First-principles data

| compound | symmetry | expt. | theory | result |
|---|---|---|---|---|
| Ca1 P1 Pt3 | No. 129 | superconducting temperature 6.6 K (antiperovskite-based tetragonal) | PBEsol + SOC | λ 0.82; percentage of the electron-phonon coupling constant λ from the three lowest branches 23 %; critical temperature for superconductivity 4.4 K; superconducting critical temperature T_c (anisotropic calculation) 5.1 K; critical temperature T_c estimated with McMillan's equation 4.7 K; Allen–Dynes T_c 4.9 K |
| Bi1 Cl6 Cs1 In2 | No. 146 | - | HSE06 | calculated direct band gap 3.52 eV; calculated band-gap energy (incl. SOC) 2.73 eV; calculated lowest direct energy gap with spin–orbit effects 2.76 eV |
| Ir1 Se3 Si1 | No. 162 | - | r²SCAN+rVV10 | calculated bandgap energy 1.0 eV |
| Cs1 Gd1 Hg1 Se3 | No. 63 | band gap 2.53 eV (orthorhombic, single crystal, (001) face) | HSEsol | calculated bandgap energy 2.3 eV |